First-principles data

r2SCAN+U run on FeAgF5 (C2/c) finished: formation energy = -2.1 eV/atom
r2SCANh run on TiRaO3 (R3m) finished: formation energy = -3.3 eV/atom
DFT (r2SCAN) run on Pt8NbTi (Amm2) finished: formation energy = -0.7 eV/atom
PET-OMat-S (machine-learned potential) run on marcasite-type FeP2 (Pnnm) finished: formation energy = -0.6 eV/atom; vs experimental value: formation enthalpy = -0.7635 eV/atom (298 K, relative to white phosphorus)
r2SCAN+rVV10 run on HgIBr (Pmmn) finished: formation energy = -0.4 eV/atom
DFT (r2SCAN) run on LuLaO3 (R-3) finished: formation energy = -3.7 eV/atom
r2SCAN+rVV10 run on BeAs (P4/nmm) finished: formation energy = 0.1 eV/atom
DFT (r2SCAN) run on Sr2AgAuGe2 (P-6m2) finished: formation energy = -0.6 eV/atom